Simulation summary

Crystal & Space group & Method & Result \\
\hline
rhombohedral BaCu$_2$Ag & R$\bar{3}$m, No. 166 & DFT-r2SCAN & unscreened Drude plasma frequency ħω_p 4.36 eV; lowest principal unscreened plasma frequency 2.73 eV; ħω of the lowest plasmon 6.80 eV; localised surface plasmon Q factor (−ε$_1$/ε$_2$) for 633 nm light 0.74; solar absorptance at zero transmittance 39 %; T$_{lum}$ (film thickness 10 nm) 48 % \\
monoclinic NiIr$_3$Ge$_4$ & Pm, No. 6 & DFT-r2SCAN & unscreened Drude plasma frequency ħω_p 3.73 eV; lowest principal unscreened plasma frequency 2.01 eV; ħω of the lowest plasmon 21.04 eV; solar absorptance at zero transmittance 50 %; T$_{lum}$ (film thickness 10 nm) 28 %; width of the photon-energy range with hyperbolic dispersion 0.03 eV \\
L10 FePd & P4/mmm & DFT-r2SCAN & unscreened Drude plasma frequency ħω_p 6.89 eV; lowest principal unscreened plasma frequency 6.79 eV; localised surface plasmon Q factor (−ε$_1$/ε$_2$) for 633 nm light 0.38; solar absorptance at zero transmittance 35 %; T$_{lum}$ (film thickness 10 nm) 23 %; width of the photon-energy range with hyperbolic dispersion 0.00 eV \\
hexagonal HfTiZn$_6$ & P$\bar{6}$m2, No. 187 & DFT-r2SCAN & unscreened Drude plasma frequency ħω_p 4.01 eV; lowest principal unscreened plasma frequency 3.84 eV; ħω of the lowest plasmon 15.00 eV; localised surface plasmon Q factor (−ε$_1$/ε$_2$) for 633 nm light 0.05; solar absorptance at zero transmittance 44 %; T$_{lum}$ (film thickness 10 nm) 27 % \\
Zr6RhPd & R-3 & DFT-r2SCAN & unscreened Drude plasma frequency ħω_p 3.27 eV; ħω of the lowest plasmon 15.61 eV; localised surface plasmon Q factor (−ε$_1$/ε$_2$) for 633 nm light 0.30; solar absorptance at zero transmittance 34 %; T$_{lum}$ (film thickness 10 nm) 17 %; width of the photon-energy range with hyperbolic dispersion 0.00 eV \\
rhombohedral SrCa$_2$Pt$_9$ & R$\bar{3}$m, No. 166 & DFT-r2SCAN & unscreened Drude plasma frequency ħω_p 3.60 eV; lowest principal unscreened plasma frequency 2.32 eV; localised surface plasmon Q factor (−ε$_1$/ε$_2$) for 633 nm light 0.39; solar absorptance at zero transmittance 35 %; T$_{lum}$ (film thickness 10 nm) 21 %; width of the photon-energy range with hyperbolic dispersion 0.00 eV \\
tetragonal Mn$_4$Co$_3$Ni & I4/mmm, No. 139 & DFT-r2SCAN & unscreened Drude plasma frequency ħω_p 4.20 eV; lowest principal unscreened plasma frequency 4.08 eV; ħω of the lowest plasmon 7.86 eV; solar absorptance at zero transmittance 45 %; T$_{lum}$ (film thickness 10 nm) 22 %; width of the photon-energy range with hyperbolic dispersion 0.00 eV \\
trigonal InTiTe$_2$ & P$\bar{3}$m1, No. 164 & r2SCAN+rVV10 & unscreened Drude plasma frequency ħω_p 2.63 eV; lowest principal unscreened plasma frequency 2.47 eV; ħω of the lowest plasmon 15.23 eV; solar absorptance at zero transmittance 59 %; T$_{lum}$ (film thickness 10 nm) 37 %; width of the photon-energy range with hyperbolic dispersion 0.00 eV \\
tetragonal MnNiPtZn & I$\bar{4}$m2, No. 119 & DFT-r2SCAN & unscreened Drude plasma frequency ħω_p 3.35 eV; lowest principal unscreened plasma frequency 3.15 eV; localised surface plasmon Q factor (−ε$_1$/ε$_2$) for 633 nm light 0.17; solar absorptance at zero transmittance 36 %; T$_{lum}$ (film thickness 10 nm) 15 %; width of the photon-energy range with hyperbolic dispersion 0.00 eV \\
tetragonal Ca$_2$Rh$_4$Sn$_3$Ge & P$\bar{4}$m2, No. 115 & DFT-r2SCAN & unscreened Drude plasma frequency ħω_p 3.91 eV; lowest principal unscreened plasma frequency 2.69 eV; ħω of the lowest plasmon 12.38 eV; localised surface plasmon Q factor (−ε$_1$/ε$_2$) for 633 nm light 0.70; solar absorptance at zero transmittance 37 %; T$_{lum}$ (film thickness 10 nm) 37 % \\
ScAu6In & C2/m & DFT-r2SCAN & unscreened Drude plasma frequency ħω_p 4.79 eV; lowest principal unscreened plasma frequency 4.13 eV; ħω of the lowest plasmon 10.48 eV; localised surface plasmon Q factor (−ε$_1$/ε$_2$) for 633 nm light 0.46; solar absorptance at zero transmittance 34 %; T$_{lum}$ (film thickness 10 nm) 21 % \\
orthorhombic Ta$_2$Ni$_3$Ir$_3$ & Pmmm, No. 47 & DFT-r2SCAN & unscreened Drude plasma frequency ħω_p 3.48 eV; lowest principal unscreened plasma frequency 3.36 eV; ħω of the lowest plasmon 16.15 eV; solar absorptance at zero transmittance 40 %; T$_{lum}$ (film thickness 10 nm) 10 %; width of the photon-energy range with hyperbolic dispersion 0.00 eV \\
tetragonal Cu$_2$NiAl & P4/mmm, No. 123 & DFT-r2SCAN & unscreened Drude plasma frequency ħω_p 6.57 eV; lowest principal unscreened plasma frequency 5.52 eV; ħω of the lowest plasmon 18.02 eV; localised surface plasmon Q factor (−ε$_1$/ε$_2$) for 633 nm light 0.39; solar absorptance at zero transmittance 34 %; T$_{lum}$ (film thickness 10 nm) 32 % \\
Zr3PN & Cmcm & DFT-r2SCAN & unscreened Drude plasma frequency ħω_p 3.14 eV; lowest principal unscreened plasma frequency 2.09 eV; ħω of the lowest plasmon 18.87 eV; localised surface plasmon Q factor (−ε$_1$/ε$_2$) for 633 nm light 0.08; solar absorptance at zero transmittance 43 %; T$_{lum}$ (film thickness 10 nm) 25 % \\
Sr2Rh2Ga & C2/c & DFT-r2SCAN & unscreened Drude plasma frequency ħω_p 2.95 eV; lowest principal unscreened plasma frequency 2.70 eV; ħω of the lowest plasmon 10.18 eV; solar absorptance at zero transmittance 48 %; T$_{lum}$ (film thickness 10 nm) 27 %; width of the photon-energy range with hyperbolic dispersion 0.00 eV \\
rhombohedral Pd$_3$In$_2$S$_2$ & R$\bar{3}$m, No. 166 & DFT-r2SCAN & unscreened Drude plasma frequency ħω_p 2.50 eV; lowest principal unscreened plasma frequency 2.10 eV; ħω of the lowest plasmon 12.48 eV; solar absorptance at zero transmittance 49 %; T$_{lum}$ (film thickness 10 nm) 40 %; width of the photon-energy range with hyperbolic dispersion 0.00 eV \\
orthorhombic ZrAu$_6$Zn$_5$ & Cmmm, No. 65 & DFT-r2SCAN & unscreened Drude plasma frequency ħω_p 5.24 eV; lowest principal unscreened plasma frequency 3.99 eV; ħω of the lowest plasmon 11.65 eV; localised surface plasmon Q factor (−ε$_1$/ε$_2$) for 633 nm light 0.47; solar absorptance at zero transmittance 29 %; T$_{lum}$ (film thickness 10 nm) 17 % \\
orthorhombic Sr$_2$ZnSi & Amm2, No. 38 & DFT-r2SCAN & unscreened Drude plasma frequency ħω_p 1.95 eV; lowest principal unscreened plasma frequency 1.88 eV; ħω of the lowest plasmon 10.97 eV; solar absorptance at zero transmittance 56 %; T$_{lum}$ (film thickness 10 nm) 42 %; width of the photon-energy range with hyperbolic dispersion 0.00 eV \\
La3Pd4Al2 & C2/m & DFT-r2SCAN & unscreened Drude plasma frequency ħω_p 3.20 eV; lowest principal unscreened plasma frequency 2.57 eV; ħω of the lowest plasmon 11.90 eV; localised surface plasmon Q factor (−ε$_1$/ε$_2$) for 633 nm light 0.50; solar absorptance at zero transmittance 40 %; T$_{lum}$ (film thickness 10 nm) 38 % \\
orthorhombic SrZn$_2$Al & Pnma, No. 62 & DFT-r2SCAN & unscreened Drude plasma frequency ħω_p 4.09 eV; lowest principal unscreened plasma frequency 3.11 eV; ħω of the lowest plasmon 11.08 eV; localised surface plasmon Q factor (−ε$_1$/ε$_2$) for 633 nm light 0.09; solar absorptance at zero transmittance 40 %; T$_{lum}$ (film thickness 10 nm) 22 % \\
monoclinic YZrTe$_4$ & P2/m, No. 10 & r2SCAN+rVV10 & unscreened Drude plasma frequency ħω_p 3.06 eV; lowest principal unscreened plasma frequency 2.56 eV; ħω of the lowest plasmon 16.43 eV; solar absorptance at zero transmittance 62 %; T$_{lum}$ (film thickness 10 nm) 42 %; width of the photon-energy range with hyperbolic dispersion 0.00 eV \\
tetragonal ScMgIr$_4$Ga$_2$ & P4/mmm, No. 123 & DFT-r2SCAN & unscreened Drude plasma frequency ħω_p 5.05 eV; ħω of the lowest plasmon 19.44 eV; solar absorptance at zero transmittance 48 %; T$_{lum}$ (film thickness 10 nm) 22 %; width of the photon-energy range with hyperbolic dispersion 0.00 eV; mean interband ε″ (800–2500 nm) 16 \\
orthorhombic Ca$_3$Cu$_7$Ge$_4$ & Imm2, No. 44 & DFT-r2SCAN & unscreened Drude plasma frequency ħω_p 3.50 eV; lowest principal unscreened plasma frequency 2.34 eV; ħω of the lowest plasmon 13.96 eV; localised surface plasmon Q factor (−ε$_1$/ε$_2$) for 633 nm light 0.19; solar absorptance at zero transmittance 43 %; T$_{lum}$ (film thickness 10 nm) 25 % \\
tetragonal Sr$_3$MgZn$_2$ & P4/mmm, No. 123 & DFT-r2SCAN & unscreened Drude plasma frequency ħω_p 4.36 eV; ħω of the lowest plasmon 9.18 eV; localised surface plasmon Q factor (−ε$_1$/ε$_2$) for 633 nm light 0.79; solar absorptance at zero transmittance 32 %; T$_{lum}$ (film thickness 10 nm) 41 %; width of the photon-energy range with hyperbolic dispersion 0.00 eV \\